{"formula": "ScRhCuSi2", "sg": "F222, orthorhombic", "xc": "r²SCAN+SOC", "unit cell volume (Z = 4) [Å³]": 298.7, "volume per atom [Å³]": 14.94}
{"formula": "Ga3AlN4", "sg": "C2/m, monoclinic", "xc": "GGA-PBEsol", "unit cell volume (32 atoms) [Å³]": 292.4}